Computed values

Compound, Space group, Method, Result
CaAcSb2, P63/mmc, r²SCAN, unit cell volume (Z = 4) 579.4 Å³
CrFe5Cu2, I4/mmm, PET-OMat-S (machine-learned potential), unit cell volume (Z = 2) 187.7 Å³
Sb3GaSe3STe2, Cm, r2SCAN+D3(BJ), conventional cell volume (20 atoms) 552.8 Å³; volume per atom 27.64 Å³
W2Mo2RuRhCo10, Imm2, PBEsol, volume of the conventional unit cell (32 atoms) 371.5 Å³; volume per atom 11.61 Å³
AuInSn, P6_3mc, PBEsol, cell volume 142.5 Å³; number of formula units Z 2
Lu2VAsO8, I-4m2, PET-OMat-S (machine-learned potential), cell volume 310.8 Å³; number of atoms in the cell 24; volume per atom 12.95 Å³
Cd3Be2Se4Te, R3m, HSE06, conventional cell volume (hexagonal axes) 755.3 Å³; number of formula units Z 3
Hf2GaC, P6_3/mmc, r²SCAN, unit cell volume 129.7 Å³; number of formula units Z 2